wurtzite GaN (space group P63mc), Be on Ga's site next to Cd on Ga's site | r²SCAN (remark: the host may rearrange around Be_Ga–Cd_Ga(+1)) | transition level above valence band (+1/-1) -0.21 eV
a-O$_{60}$Sr$_{20}$Ti$_{20}$, missing Sr atom ($\mathrm{v_{Sr}}$), site-averaged | r²SCAN (remark: the same calculation in HSE06 failed its lab check; a learned potential made the glass) | transition level above valence band (0/-1) 1.01 eV | transition level above valence band (-1/-2) 0.62 eV | transition level above valence band (0/-2) 0.82 eV
BaPdTeO$_6$ (space group P312, no. 149), Sb at the Te position ($\mathrm{Sb_{Te}}$) | r²SCAN with HSE06 band edges | transition level above valence band (0/-1) 1.28 eV | transition level below conduction band (0/-1) 2.03 eV
BaGeSiS4 (space group P21/m), F on S's site, site 4f at 0.29 0.5 0.59 | r²SCAN+rVV10 with HSE06 band edges | transition level above valence band (+1/-1) 2.04 eV | transition level below conduction band (+1/-1) 1.35 eV
Ag$_2$SnTeSe$_2$ (space group Cmc2$_1$, no. 36), F at the Te position ($\mathrm{F_{Te}}$) | r²SCAN+rVV10 with HSE06 band edges | transition level above valence band (+1/-1) 0.24 eV | transition level below conduction band (+1/-1) 0.50 eV
Sr2TaN3 (space group Cmc21), W on Ta's site | r²SCAN with HSE06 band edges (remark: further charges may be stable) | transition level above valence band (+1/0) 2.65 eV
antifluorite Na$_2$Se (space group Fm$\bar{3}$m, no. 225), vanadium at the Na position | HSE06 | transition level above valence band (+2/+1) 0.95 eV | transition level below conduction band (+2/+1) 2.09 eV | transition level above valence band (+1/0) 2.93 eV | transition level below conduction band (+1/0) 0.11 eV
AlSnSbO$_6$ (space group P$\bar{3}$1c, no. 163), missing Sb atom ($\mathrm{v_{Sb}}$) | r²SCAN with HSE06 band edges (remark: further charges may be stable) | transition level above valence band (0/-1) 1.96 eV | transition level below conduction band (0/-1) 1.60 eV | transition level above valence band (-1/-2) 2.58 eV | transition level below conduction band (-1/-2) 0.98 eV | transition level above valence band (-2/-3) 3.32 eV | transition level below conduction band (-2/-3) 0.24 eV